Task: estimate the r²SCAN result for MnRhGe [P-62m].
Answer: field gradient Vzz (Mn) -2.13 ×10²¹ V/m², field gradient's asymmetry (Mn) 0.44, quadrupole coupling size (Mn) 17.0 MHz, highest NQR line (Mn) 4.92 MHz, field gradient Vzz (Rh) -0.48 ×10²¹ V/m² and field gradient's asymmetry (Rh) 0.10

Task: estimate the r²SCAN result for Ba2CaPtO6 [Fm-3m, cubic].
Answer: field gradient Vzz (Ba) 0.00 ×10²¹ V/m², field gradient Vzz (Ca) 0.00 ×10²¹ V/m², field gradient Vzz (Pt) 0.00 ×10²¹ V/m², field gradient Vzz (O) 9.17 ×10²¹ V/m², field gradient's asymmetry (O) 0.00 and quadrupole coupling size (O) 5.68 MHz

Q: What does r²SCAN give for HfSbH [P-6m2, hexagonal]?
A: The field gradient Vzz (Hf) is -1.22 ×10²¹ V/m², the field gradient's asymmetry (Hf) is 0.00, the quadrupole coupling size (Hf) is 99.2 MHz, the highest NQR line (Hf) is 21.3 MHz, the field gradient Vzz (Sb) is 2.10 ×10²¹ V/m² and the field gradient's asymmetry (Sb) is 0.00.

Q: What does r²SCAN give for K2Sr(SO4)2 [R-3m]?
A: The field gradient Vzz (K) is -0.41 ×10²¹ V/m², the field gradient's asymmetry (K) is 0.00, the quadrupole coupling size (K) is 0.603 MHz, the highest NQR line (K) is 0.302 MHz, the field gradient Vzz (Sr) is -8.11 ×10²¹ V/m² and the field gradient's asymmetry (Sr) is 0.00.

Task: estimate the r²SCAN+rVV10 result for C13H9N3O4Se [P-1].
Answer: field gradient Vzz (Se) 44.6 ×10²¹ V/m² and field gradient's asymmetry (Se) 0.51

Task: estimate the r²SCAN result for Ti4MnFe [P4/mmm, tetragonal].
Answer: field gradient Vzz (Mn) 0.50 ×10²¹ V/m², field gradient's asymmetry (Mn) 0.00, quadrupole coupling size (Mn) 3.96 MHz, highest NQR line (Mn) 1.19 MHz, field gradient Vzz (Fe) -0.24 ×10²¹ V/m² and field gradient's asymmetry (Fe) 0.00

Task: estimate the r²SCAN+rVV10 result for BaHoCuTe3 [Cmcm].
Answer: field gradient Vzz (Ba) -2.07 ×10²¹ V/m², field gradient's asymmetry (Ba) 0.77, quadrupole coupling size (Ba) 11.8 MHz, highest NQR line (Ba) 6.46 MHz, field gradient Vzz (Cu) 0.57 ×10²¹ V/m² and field gradient's asymmetry (Cu) 1

Q: What does r²SCAN+rVV10 give for LaPdBi [P6_3mc, hexagonal]?
A: The field gradient Vzz (La) is 2.18 ×10²¹ V/m², the field gradient's asymmetry (La) is 0.00, the quadrupole coupling size (La) is 10.8 MHz, the highest NQR line (La) is 2.32 MHz, the field gradient Vzz (Pd) is 3.87 ×10²¹ V/m² and the field gradient's asymmetry (Pd) is 0.00.